Simulation summary

1. C19H16ClRh (C2): r²SCAN+rVV10 energy above hull 174 meV/atom, cohesive energy 5.16 eV/atom, density 1.72 g/cm³
2. PmAgCr2O8 (I-4m2): r²SCAN (remark: 4f levels left out) energy above hull 0.0 meV/atom, density 4.80 g/cm³
3. Sc2PoS2 (Immm): r²SCAN+rVV10 energy above hull 36 meV/atom, cohesive energy 5.22 eV/atom, density 4.71 g/cm³, formation energy with spin-orbit coupling -1.777 eV/atom
4. monoclinic rubidium potassium silver antimonide (Rb3KAg2Sb2) (#6): r²SCAN+rVV10 energy above hull 3 meV/atom, cohesive energy 2.39 eV/atom, density 4.35 g/cm³, formation energy with spin-orbit coupling -0.467 eV/atom
5. triclinic BiC3N3H6S6 (#2): r²SCAN+rVV10 energy above hull 88 meV/atom, cohesive energy 3.97 eV/atom, density 2.81 g/cm³, formation energy with spin-orbit coupling -0.134 eV/atom
6. monoclinic potassium indium gallium bromide (K2In3GaBr6) (#12): r²SCAN+rVV10 energy above hull 92 meV/atom, cohesive energy 2.87 eV/atom, density 3.92 g/cm³
7. Cs3BiSc2Te6 (C2/m): r²SCAN+rVV10 energy above hull 5 meV/atom, cohesive energy 3.59 eV/atom, density 5.45 g/cm³, formation energy with spin-orbit coupling -1.205 eV/atom
8. GdUH2I4 (P-6m2): r²SCAN+rVV10 energy above hull 1 meV/atom, cohesive energy 3.81 eV/atom, density 6.80 g/cm³, formation energy with spin-orbit coupling -1.187 eV/atom
9. trigonal sodium cerium nitride (Na2CeN2) (#164): r²SCAN+rVV10 energy above hull 62 meV/atom, cohesive energy 4.02 eV/atom, density 4.78 g/cm³
10. rhombohedral Ca2AsAt (#166): r²SCAN+rVV10 energy above hull 0.0 meV/atom, density 4.80 g/cm³, formation energy with spin-orbit coupling -1.487 eV/atom
11. tetragonal UTl2OF5 (#107): r²SCAN+rVV10 energy above hull 103 meV/atom, cohesive energy 4.88 eV/atom, density 7.53 g/cm³, formation energy with spin-orbit coupling -2.847 eV/atom
12. tetragonal AmRb2P4O12 (#82): r²SCAN energy above hull 42 meV/atom, cohesive energy 5.24 eV/atom, density 4.06 g/cm³, formation energy with spin-orbit coupling -2.516 eV/atom
13. Rb2LiAgF6 (Fm-3m): r²SCAN energy above hull 0.0 meV/atom, cohesive energy 3.50 eV/atom, density 4.58 g/cm³
14. hexagonal rubidium sodium telluride (Rb2Na12Te7) (#174): r²SCAN+rVV10 energy above hull 2 meV/atom, cohesive energy 2.69 eV/atom, density 3.41 g/cm³, formation energy with spin-orbit coupling -1.125 eV/atom
15. monoclinic Na2CoCO7S (#4): r²SCAN+U energy above hull 57 meV/atom, density 2.82 g/cm³
16. C14H13AgN2O10 (P-1): r²SCAN+rVV10 energy above hull 177 meV/atom, cohesive energy 5.04 eV/atom, density 2.09 g/cm³